DFT results

| compound | symmetry | system | theory | remark | electron band mass [m_e] | experimental value |
|---|---|---|---|---|---|---|
| Zn4NiSe5 | P1 | - | DFT (r2SCAN) | - | 2.80 | - |
| C14H14O3S | P-1 | - | r2SCAN+rVV10 | - | 32.00 | - |
| N-Nb2O5 | C2/m | -3.6% biaxial strain in the (001) plane | r2SCAN+rVV10 | - | 0.87 | Nb2O5 (α): electron mass = 4 m_e (oxygen-deficient, n-type, Seebeck effect) |
| aluminum orthoniobate (AlNbO4) | Pbcn | - | DFT (r2SCAN) | - | 1.30 | - |
| YSc2InN4 | Cmmm | - | TASK | - | 0.38 | - |
| n-decane (C10H22) | - | at p = 1 GPa | HSE06+D3 | doubtful | 0.82 | - |
| Ga4TeSeS2 | - | two-dimensional crystal, uniaxial ε = -0.75% along the shortest lattice translation | DFT (PBEsol) | - | 0.21 | - |
| NaGaTeO5 | C2/c | - | DFT (r2SCAN) | - | 0.41 | - |